DFT-r2SCAN gives Sr2Pt4AgZn3 (P-4m2) a Pt 5d electron count per atom (filled states) of 9.4, an EF-referenced center of mass of the occupied Pt 5d partial DOS of -2.75 eV, an Ag 4d electron count per atom (filled states) of 9.9, an EF-referenced center of mass of the occupied Ag 4d partial DOS of -4.65 eV, a Zn 3d electron count per atom (filled states) of 10 and an EF-referenced center of mass of the occupied Zn 3d partial DOS of -7.10 eV.
DFT-r2SCAN gives Ca2CuGa7 (P-4m2) a Cu 3d electron count per atom (filled states) of 9.7, an EF-referenced center of mass of the occupied Cu 3d partial DOS of -3.18 eV, a Ga 4s electron count per atom (filled states) of 1.1, an EF-referenced center of mass of the occupied Ga 4s partial DOS of -6.90 eV, a Ga 4p electron count per atom (filled states) of 2.4 and an EF-referenced center of mass of the occupied Ga 4p partial DOS of -3.49 eV.
DFT-r2SCAN predicts that SrGeSeO6 (P312) has a Ge 4s electron count per atom (filled states) of 0.6, a centre of gravity of the occupied Ge 4s states with respect to the top of the valence band of -7.33 eV, a Ge 4p electron count per atom (filled states) of 1.0, a centre of gravity of the occupied Ge 4p states with respect to the top of the valence band of -4.25 eV, a Se 4p electron count per atom (filled states) of 1.4 and a centre of gravity of the occupied Se 4p states with respect to the top of the valence band of -5.82 eV.
r2SCAN+rVV10 gives C18H10N4O4Zn (P-1) a N 2p electron count per atom (filled states) of 3.6, a centre of gravity of the occupied N 2p states with respect to the top of the valence band of -4.24 eV, a H 1s electron count per atom (filled states) of 0.7 and a centre of gravity of the occupied H 1s states with respect to the top of the valence band of -5.84 eV.
DFT-r2SCAN gives Ca2TaN3 (Cmce) a Ta 5d electron count per atom (filled states) of 2.9, a centre of gravity of the occupied Ta 5d states with respect to the top of the valence band of -3.14 eV, a N 2p electron count per atom (filled states) of 4.4 and a centre of gravity of the occupied N 2p states with respect to the top of the valence band of -2.06 eV.
DFT-r2SCAN gives KTlF2 (P21/m) a F 2p electron count per atom (filled states) of 5.7 and a centre of gravity of the occupied F 2p states with respect to the top of the valence band of -2.82 eV.
DFT-r2SCAN gives Pd6AuBi (Fm-3m) a Pd 4d electron count per atom (filled states) of 9.4, an EF-referenced center of mass of the occupied Pd 4d partial DOS of -2.41 eV, an Au 5d electron count per atom (filled states) of 9.7, an EF-referenced center of mass of the occupied Au 5d partial DOS of -4.04 eV, a Bi 6s electron count per atom (filled states) of 1.7 and an EF-referenced center of mass of the occupied Bi 6s partial DOS of -11.43 eV.
DFT-r2SCAN gives Cu4GaSn (Cmcm) a Sn 5s electron count per atom (filled states) of 1.6, an EF-referenced center of mass of the occupied Sn 5s partial DOS of -7.44 eV, a Sn 5p electron count per atom (filled states) of 2.9 and an EF-referenced center of mass of the occupied Sn 5p partial DOS of -3.65 eV.
DFT-r2SCAN predicts that La2AgIn (Pmm2) has an In 5s electron count per atom (filled states) of 1.2, an EF-referenced center of mass of the occupied In 5s partial DOS of -5.49 eV, an In 5p electron count per atom (filled states) of 2.2 and an EF-referenced center of mass of the occupied In 5p partial DOS of -1.52 eV.
DFT-r2SCAN gives CrMnFeSi (F-43m) a Cr 3d electron count per atom (filled states) of 5.1, an EF-referenced center of mass of the occupied Cr 3d partial DOS of -2.70 eV, a Mn 3d electron count per atom (filled states) of 6.1, an EF-referenced center of mass of the occupied Mn 3d partial DOS of -2.13 eV, a Fe 3d electron count per atom (filled states) of 7.0 and an EF-referenced center of mass of the occupied Fe 3d partial DOS of -2.10 eV.
DFT-r2SCAN predicts that Y7Ir2Bi2 (Imm2) has a Bi 6p electron count per atom (filled states) of 3.9 and an EF-referenced center of mass of the occupied Bi 6p partial DOS of -2.45 eV.
DFT-r2SCAN gives LuRu4B4 (I41/acd) a Lu 5d electron count per atom (filled states) of 2.0, an EF-referenced center of mass of the occupied Lu 5d partial DOS of -3.14 eV, a Lu 4f electron count per atom (filled states) of 14, an EF-referenced center of mass of the occupied Lu 4f partial DOS of -4.42 eV, a Ru 4d electron count per atom (filled states) of 7.2 and an EF-referenced center of mass of the occupied Ru 4d partial DOS of -2.89 eV.
DFT-r2SCAN gives Sc3Au4In (P4/mmm) an In 5p electron count per atom (filled states) of 2.7 and an EF-referenced center of mass of the occupied In 5p partial DOS of -3.38 eV.
DFT-r2SCAN predicts that FeNi3Zn (C2/m) has a Fe 3d electron count per atom (filled states) of 6.6, an EF-referenced center of mass of the occupied Fe 3d partial DOS of -3.40 eV, a Ni 3d electron count per atom (filled states) of 8.9, an EF-referenced center of mass of the occupied Ni 3d partial DOS of -2.17 eV, a Zn 3d electron count per atom (filled states) of 10 and an EF-referenced center of mass of the occupied Zn 3d partial DOS of -7.59 eV.
DFT-r2SCAN gives stage-1 CsC8 a Cs 5p electron count per atom (filled states) of 6.0, an EF-referenced center of mass of the occupied Cs 5p partial DOS of -11.01 eV, a C 2p electron count per atom (filled states) of 2.9 and an EF-referenced center of mass of the occupied C 2p partial DOS of -7.92 eV.
DFT-r2SCAN predicts that Ca2La2In2N (I41/amd) has an In 5p electron count per atom (filled states) of 2.6, an EF-referenced center of mass of the occupied In 5p partial DOS of -1.71 eV, a N 2p electron count per atom (filled states) of 4.2 and an EF-referenced center of mass of the occupied N 2p partial DOS of -3.23 eV.
DFT-r2SCAN gives RaIrF6 (R-3) an Ir 5d electron count per atom (filled states) of 6.4, a centre of gravity of the occupied Ir 5d states with respect to the top of the valence band of -3.22 eV, a F 2p electron count per atom (filled states) of 5.6 and a centre of gravity of the occupied F 2p states with respect to the top of the valence band of -4.47 eV.
r2SCAN+U gives BaCo(SeO3)2 (Pnma) an O 2p electron count per atom (filled states) of 5.0 and a centre of gravity of the occupied O 2p states with respect to the top of the valence band of -3.08 eV.
DFT-r2SCAN predicts that BiCuO3 (Pnma) has a Bi 6s electron count per atom (filled states) of 1.7, a centre of gravity of the occupied Bi 6s states with respect to the top of the valence band of -8.16 eV, a Bi 6p electron count per atom (filled states) of 1.4, a centre of gravity of the occupied Bi 6p states with respect to the top of the valence band of -3.33 eV, a Cu 3d electron count per atom (filled states) of 9.0 and a centre of gravity of the occupied Cu 3d states with respect to the top of the valence band of -3.40 eV.
DFT-r2SCAN gives Zn3MnSe4 (P-43m) a Zn 3d electron count per atom (filled states) of 10, a centre of gravity of the occupied Zn 3d states with respect to the top of the valence band of -6.60 eV, a Mn 3d electron count per atom (filled states) of 5.3, a centre of gravity of the occupied Mn 3d states with respect to the top of the valence band of -2.63 eV, a Se 4p electron count per atom (filled states) of 5.2 and a centre of gravity of the occupied Se 4p states with respect to the top of the valence band of -2.65 eV.
DFT-r2SCAN predicts that KGeBS4 (P21) has a S 3p electron count per atom (filled states) of 4.5 and a centre of gravity of the occupied S 3p states with respect to the top of the valence band of -2.48 eV.
DFT-r2SCAN predicts that Ru2InSn (P4/mmm) has a Ru 4d electron count per atom (filled states) of 7.6, an EF-referenced center of mass of the occupied Ru 4d partial DOS of -1.91 eV, an In 5s electron count per atom (filled states) of 0.9, an EF-referenced center of mass of the occupied In 5s partial DOS of -6.66 eV, an In 5p electron count per atom (filled states) of 2.0 and an EF-referenced center of mass of the occupied In 5p partial DOS of -3.82 eV.
r2SCAN+rVV10 predicts that CsYbCl3 (Pm-3m) has a Cs 5p electron count per atom (filled states) of 5.9, a centre of gravity of the occupied Cs 5p states with respect to the top of the valence band of -10.88 eV, an Yb 5d electron count per atom (filled states) of 1.0, a centre of gravity of the occupied Yb 5d states with respect to the top of the valence band of -6.41 eV, an Yb 4f electron count per atom (filled states) of 13.9 and a centre of gravity of the occupied Yb 4f states with respect to the top of the valence band of -0.10 eV.
r2SCAN+rVV10 gives CsPuBr5 (P-1) a Cs 5p electron count per atom (filled states) of 6.0, a centre of gravity of the occupied Cs 5p states with respect to the top of the valence band of -6.78 eV, a Pu 6d electron count per atom (filled states) of 2.3, a Pu 5f electron count per atom (filled states) of 5.0, a centre of gravity of the occupied Pu 5f states with respect to the top of the valence band of -1.30 eV and a Br 4p electron count per atom (filled states) of 5.3.
r2SCAN+rVV10 gives BiInSn2Te5 (Cmc21) a Sn 5s electron count per atom (filled states) of 1.9, a centre of gravity of the occupied Sn 5s states with respect to the top of the valence band of -5.88 eV, a Sn 5p electron count per atom (filled states) of 1.9, a Te 5s electron count per atom (filled states) of 1.8, a centre of gravity of the occupied Te 5s states with respect to the top of the valence band of -10.68 eV and a Te 5p electron count per atom (filled states) of 4.3.
DFT-r2SCAN gives ordered In2.5Ga0.5Sn2 (P4/mmm) a Ga 4p electron count per atom (filled states) of 1.7, an EF-referenced center of mass of the occupied Ga 4p partial DOS of -3.60 eV, a Sn 5s electron count per atom (filled states) of 1.6, an EF-referenced center of mass of the occupied Sn 5s partial DOS of -6.50 eV, a Sn 5p electron count per atom (filled states) of 2.3 and an EF-referenced center of mass of the occupied Sn 5p partial DOS of -3.07 eV.
DFT-r2SCAN gives LaCo2B6 (Immm) a B 2p electron count per atom (filled states) of 2.5 and an EF-referenced center of mass of the occupied B 2p partial DOS of -5.13 eV.
DFT-r2SCAN gives KSc(SeO4)2 (C2/m) an O 2p electron count per atom (filled states) of 4.9 and a centre of gravity of the occupied O 2p states with respect to the top of the valence band of -2.05 eV.
DFT-r2SCAN predicts that BaZn2F7 (Cmmm) has a Ba 5p electron count per atom (filled states) of 6.0, an EF-referenced center of mass of the occupied Ba 5p partial DOS of -9.22 eV, a Zn 3d electron count per atom (filled states) of 9.8, an EF-referenced center of mass of the occupied Zn 3d partial DOS of -3.71 eV, a F 2p electron count per atom (filled states) of 5.7 and an EF-referenced center of mass of the occupied F 2p partial DOS of -2.11 eV.
DFT-r2SCAN gives Cr3GeN (P-4m2) a N 2p electron count per atom (filled states) of 4.3 and an EF-referenced center of mass of the occupied N 2p partial DOS of -5.86 eV.
DFT-r2SCAN gives EuNi2As2 (I4/mmm) a Eu 5d electron count per atom (filled states) of 1.9, a Eu 4f electron count per atom (filled states) of 6.8, an EF-referenced center of mass of the occupied Eu 4f partial DOS of -0.40 eV, a Ni 3d electron count per atom (filled states) of 8.9, an EF-referenced center of mass of the occupied Ni 3d partial DOS of -2.03 eV and an As 4s electron count per atom (filled states) of 1.5.
DFT-r2SCAN gives Ce2UN4 (Pbam) a U 5f electron count per atom (filled states) of 2.6, an EF-referenced center of mass of the occupied U 5f partial DOS of -2.36 eV, a N 2p electron count per atom (filled states) of 3.8 and an EF-referenced center of mass of the occupied N 2p partial DOS of -3.27 eV.